Mn2CoNi in Cmmm; PET-OMat-S (machine-learned potential); volume of the unit cell (8 atoms): 84.83 Å³; volume per atom: 10.60 Å³